We ran GAM on Cr1 Mo2 N4 Nb1 (space group P3m1, No. 156) and found that its mean density of states in a window of roughly ±0.4 eV centred on E_F is 0.558 states/eV per atom.
We ran optB88-vdW on Ba2 Zn1 (space group C2/m, No. 12) and found that its mean density of states in a window of roughly ±0.4 eV centred on E_F is 1.035 states/eV per atom.
We ran DFT (PBEsol) on MoAu5 (space group P2/m) (+1.6% biaxial strain in the (001) plane, other dimensions held) and found that its mean density of states in a window of roughly ±0.4 eV centred on E_F is 0.753 states/eV per atom, its largest local spin magnetic moment μ_spin is 1.535 Bohr magnetons, its E(ε) − E(0) is 8.636 meV atom⁻¹ and its average of the two in-plane principal stresses (tension taken as positive) is 5.100 GPa.
When the point defect Tl_Al (5-fold site) in Al2 Ca1 Zn2 (space group Cmme, No. 67) (on 1 of 12 sublattice sites) is calculated with hybrid DFT (HSE06), the mean density of states in a window of roughly ±0.4 eV centred on E_F is 0.304 states/eV per atom.
When Np2Ni2In (space group P4/mbm) is calculated with hybrid DFT (HSE06) (remark: not the ground state), the mean density of states in a window of roughly ±0.4 eV centred on E_F is 0.600 states/eV per atom, the spin polarization near E_F is 22.19 % and the largest local spin magnetic moment μ_spin is 3.547 Bohr magnetons.
When PbTa7O9 (space group P4/mmm) is calculated with HSEsol, the mean density of states in a window of roughly ±0.4 eV centred on E_F is 0.149 states/eV per atom, the VRH shear modulus G is 138.3 GPa, the isotropic Young's modulus in the Voigt–Reuss–Hill (VRH) scheme is 351.1 GPa, the second-order elastic constant C11 is 588.3 GPa, the second-order elastic constant C12 is 117.6 GPa and the second-order elastic constant C13 is 121.1 GPa.
We ran r²SCAN+rVV10 on ordered ScSb0.5As0.5 (space group P4/mmm, No. 123) and found that its mean density of states in a window of roughly ±0.4 eV centred on E_F is 0.134 states/eV per atom.
When the point defect Pt_Ti in MAX-phase Ti2GaC (on 1 of 16 sublattice sites) is calculated with r²SCAN+SOC, the mean density of states in a window of roughly ±0.4 eV centred on E_F is 0.432 states/eV per atom.